Simulation summary

According to r²SCAN, Pt$_{2}$Ti [Cmcm] has a unit cell volume of 185.2 Å³, a number of formula units Z of 4 and a volume per atom of 15.43 Å³.

At the PBEsol level, Ag$_{2}$CdHfS$_{2}$Te$_{2}$ [Fmm2] shows a unit cell volume (Z = 4) of 879.5 Å³.

At the PBE level, S$_{10}$SbTa$_{3}$ [Pm] shows a unit cell volume of 387.9 Å³ and a number of formula units Z of 1.

According to GFN1-xTB (tight binding), C$_{3}$Ti$_{2}$V [Immm] has a unit cell volume of 110.6 Å³, a number of formula units Z of 2 and a volume per atom of 9.216 Å³.

According to MACE-MPA-0+D3(BJ) (machine-learned potential), O$_{4}$TeZr [Cmmm] has a unit cell volume of 164.4 Å³, a number of atoms in the cell of 12 and a volume per atom of 13.70 Å³.

According to PBE, GeSiW [I4mm] has a unit cell volume of 87.30 Å³, a number of atoms in the cell of 6 and a volume per atom of 14.55 Å³.

At the optB88-vdW level, L21 AlCo$_{2}$Nb shows a unit cell volume (Z = 4) of 210.4 Å³.

At the MACE-MPA-0+D3(BJ) (machine-learned potential) level, Sc3TaO7 [C2221] shows a unit cell volume of 515.9 Å³ and a number of atoms in the cell of 44.